{"formula": "rhombohedral Bi4Te3Se3", "sg": "R3m", "xc": "r2SCAN+rVV10", "50 K vibrational entropy [J/(mol K)]": 98, "100 K vibrational entropy [J/(mol K)]": 224, "200 K vibrational entropy [J/(mol K)]": 382, "298 K vibrational entropy [J/(mol K)]": 479, "600 K vibrational entropy [J/(mol K)]": 652, "1000 K vibrational entropy [J/(mol K)]": 779}
{"formula": "BeGeN2", "sg": "Pna21", "xc": "r2SCAN, harmonic", "band-edge frequency ratio f_upper/f_lower of the first phononic bandgap calculated with r2SCAN (1 if no gap exists)": 1.24, "zero-point energy (r2SCAN) [meV atom⁻¹]": 101.4, "vibrational contribution to the entropy at 298 K using the r²SCAN functional [J/(mol K)]": 40.8}
{"formula": "tetragonal BaCa4Co2N4", "sg": "P4/ncc", "xc": "DFT-r2SCAN", "Cv (T = 50 K) [J/(mol K)]": 47, "Cv (T = 100 K) [J/(mol K)]": 124, "Cv (T = 200 K) [J/(mol K)]": 202, "Cv (T = 298 K) [J/(mol K)]": 233, "Cv (T = 600 K) [J/(mol K)]": 262, "Cv (T = 1000 K) [J/(mol K)]": 270}
{"formula": "trigonal NiPtF6", "sg": "P-31c", "xc": "r2SCAN+U", "50 K vibrational entropy [J/(mol K)]": 12.8, "100 K vibrational entropy [J/(mol K)]": 45.6, "200 K vibrational entropy [J/(mol K)]": 116.0, "298 K vibrational entropy [J/(mol K)]": 175.2, "600 K vibrational entropy [J/(mol K)]": 298.4, "1000 K vibrational entropy [J/(mol K)]": 396.8}
{"formula": "tetragonal Zr3AuZn2", "sg": "P4/mmm", "xc": "DFT-r2SCAN", "ΔE_hull [meV atom⁻¹]": 48, "cohesive energy per atom [eV per atom]": 4.27, "DOS(EF) [per eV per atom]": 0.72, "bare linear specific-heat coefficient γb [mJ/(mol K²)]": 10.26, "volumetric mass density [g/cm3]": 8.82, "energy of formation including the spin-orbit interaction [eV per atom]": -0.378}
{"formula": "tetragonal Ru2GaAl", "sg": "P4/mmm", "xc": "DFT-r2SCAN", "ΔE_hull [meV atom⁻¹]": 0.0, "cohesive energy per atom [eV per atom]": 5.28, "DOS(EF) [per eV per atom]": 0.84, "bare linear specific-heat coefficient γb [mJ/(mol K²)]": 7.88, "volumetric mass density [g/cm3]": 9.29}
{"formula": "PuSe", "sg": "R-3m", "xc": "DFT-r2SCAN", "ΔE_hull [meV atom⁻¹]": 0.0, "cohesive energy per atom [eV per atom]": 4.82, "DOS(EF) [per eV per atom]": 0.70, "bare linear specific-heat coefficient γb [mJ/(mol K²)]": 3.28, "volumetric mass density [g/cm3]": 10.51, "energy of formation including the spin-orbit interaction [eV per atom]": -1.880}
{"formula": "tetragonal Ir2CoNi", "sg": "I-4m2", "case": "(100) surface plane, 5.4-Å-thick slab", "xc": "PBEsol+DMFT", "electronic specific heat coefficient Cel/T [mJ/(mol K²)]": 33.420}
{"formula": "tetragonal BaCu6P2", "sg": "P4/mmm", "xc": "r2SCAN, harmonic", "band-edge frequency ratio f_upper/f_lower of the first phononic bandgap calculated with r2SCAN (1 if no gap exists)": 1.08, "zero-point energy (r2SCAN) [meV atom⁻¹]": 30.8, "vibrational contribution to the entropy at 298 K using the r²SCAN functional [J/(mol K)]": 318.6}
{"formula": "tetragonal Ti8NiCu3", "sg": "P4/mmm", "xc": "DFT-r2SCAN", "ΔE_hull [meV atom⁻¹]": 1, "cohesive energy per atom [eV per atom]": 4.64, "DOS(EF) [per eV per atom]": 0.54, "bare linear specific-heat coefficient γb [mJ/(mol K²)]": 15.2, "volumetric mass density [g/cm3]": 5.82}
{"formula": "tetragonal Pt2NiAl", "sg": "P4/mmm", "xc": "DFT-r2SCAN", "ΔE_hull [meV atom⁻¹]": 0.0, "cohesive energy per atom [eV per atom]": 5.61, "DOS(EF) [per eV per atom]": 0.42, "bare linear specific-heat coefficient γb [mJ/(mol K²)]": 3.96, "volumetric mass density [g/cm3]": 14.59, "energy of formation including the spin-orbit interaction [eV per atom]": -0.691}
{"formula": "CuPt-ordered In2AsSb", "xc": "PET-OMAD-S (machine-learned potential)", "absolute entropy at 298.15 K [J/(mol K)]": 166.76}
{"formula": "tetragonal CaNi2SiAs", "sg": "I4mm", "case": "(100) surface plane, 4.0-Å-thick slab", "xc": "PBEsol+DMFT", "electronic specific heat coefficient Cel/T [mJ/(mol K²)]": 8.885}
{"formula": "cubic cadmium pyrotantalate (Cd2Ta2O7)", "sg": "Fd-3m", "case": "element: Cd", "xc": "r2SCAN, harmonic, at constant volume", "harmonic heat capacity at 298 K by r2SCAN [J/(mol K)]": 219}
{"formula": "trigonal Sc7Zr2", "sg": "P-31m", "xc": "DFT-r2SCAN", "ΔE_hull [meV atom⁻¹]": 70, "cohesive energy per atom [eV per atom]": 4.33, "DOS(EF) [per eV per atom]": 1.16, "bare linear specific-heat coefficient γb [mJ/(mol K²)]": 24.57, "volumetric mass density [g/cm3]": 3.75}
{"formula": "rhombohedral Ti2CBr2", "sg": "R-3m", "xc": "r2SCAN+rVV10", "ΔE_hull [meV atom⁻¹]": 0.0, "cohesive energy per atom [eV per atom]": 5.38, "DOS(EF) [per eV per atom]": 0.24, "bare linear specific-heat coefficient γb [mJ/(mol K²)]": 2.85, "volumetric mass density [g/cm3]": 5.16}